{"formula": "Zr2Nb2In", "sg": "P4/nmm", "xc": "PBEsol", "unit cell volume (Z = 2) [Å³]": 201.3}
{"formula": "MnWO4", "sg": "Cc", "xc": "r2SCAN+U", "unit cell volume [Å³]": 565.0, "number of atoms in the cell": 48}
{"formula": "Zr2Cr3Si3H", "sg": "P4/nmm", "xc": "r²SCAN", "unit cell volume [Å³]": 255.4, "number of formula units Z": 2, "volume per atom [Å³]": 14.19}
{"formula": "Mg3Sc2Au2Zn", "sg": "P-4m2", "xc": "r²SCAN", "unit cell volume [Å³]": 148.4, "number of atoms in the cell": 8, "volume per atom [Å³]": 18.55}
{"formula": "TiNbMn2Co4", "sg": "R-3m", "xc": "r²SCAN", "unit cell volume (hexagonal axes, Z = 3) [Å³]": 309.8}
{"formula": "HgIn2Te4", "sg": "Ama2", "xc": "LDA", "unit cell volume [Å³]": 949.1, "number of atoms in the cell": 28}
{"formula": "MnP-type NiSi", "sg": "Pnma", "xc": "PBE", "unit cell volume [Å³]": 97.71, "number of formula units Z": 4}
{"formula": "MgHgZn2Se4", "sg": "I-42m", "xc": "PBEsol", "unit cell volume [Å³]": 396.1, "number of atoms in the cell": 16}